Calculated properties

When amorphous Si64Al29B7 oxynitride with 59% N is calculated with r2SCAN+rVV10 (remark: a learned potential made the glass), the mass density (ρ) is 2.860 g/cc, the elastic modulus is 171.321 GPa, the mean coordination of the cations is 3.968, the mean bond length is 1.735 Å and the energy of formation from the elements is -1.807 eV atom⁻¹.

We ran HSE06 on the point defect Mg_Si in a-SiN1.333 (mean over sites) (remark: this method missed its lab check in oxides; a learned potential made the glass) and found that its unrelaxed charge transition level from E_VBM, -1 → -2 in the -1 geometry is 2.04 eV and its vertical defect level below E_c, charge state -1 to -2 is 2.19 eV.

We ran HSE06 on the point defect Zn_S in zinc sulfide (ZnS) in No. 156 (site 1b at 1/3 2/3 0.84) and found that its (+/2+) double donor level above the valence band is 1.80 eV, its (+/2+) double donor level below the conduction band is 1.59 eV, its (0/+) donor level above the valence band is 2.00 eV, its (0/+) donor level below the conduction band is 1.39 eV, its (−/0) acceptor level above the valence band is 2.95 eV and its (−/0) acceptor level below the conduction band is 0.43 eV.

When In on Ag's site in AgIn5Se8 in P-42m (in the growth that favours it most) is calculated with r2SCAN+rVV10 with HSE06 band edges (remark: further charges may be stable), the formation energy ΔE_f with the Fermi level at the center of the bandgap is -0.46 eV.